Ba3Si4Se (I4/mcm) by HSE06 → computed band-gap energy 1.21 eV
AgCu2O4 (Imma), -1.5% biaxial strain in the (010) plane, other dimensions held by rSCAN → computed band-gap energy 0.00 eV
NaIBr2 (P63/mmc), (11-20) surface, 9.2 Å film by LDA → computed band-gap energy 1.19 eV
LuBiC3N6 (R3), -2% equibiaxial strain in (0001) by HSE06 → computed band-gap energy 3.81 eV
Sr2TlInBr2Cl4 (P1) by DSH → computed band-gap energy 5.63 eV
Ag7Zn3Al2 (P-1) by r2SCAN → computed band-gap energy 0.00 eV
manganese platinum selenide (MnPt2Se6) (C2/m), atomically thin sheet, thickness 1 layer by HSE06 → computed band-gap energy 0.84 eV
Mo-Cu-Ru-Ni compound MoCu3RuNi3 (Pmm2) by vdW-DF → computed band-gap energy 0.00 eV
NbW7 (P4/mmm) by r2SCAN → computed band-gap energy 0.00 eV
lithium promethium telluride (LiPmTe2) (P3m1) by HSE06 (remark: 4f levels left out) → computed band-gap energy 1.97 eV
Tl3InTeSe3 (Cm) by HSE06 → computed band-gap energy 0.64 eV
Rb2O2 (rubidium peroxide) (Immm) by an optimally tuned hybrid with spin-orbit coupling → computed band-gap energy 5.38 eV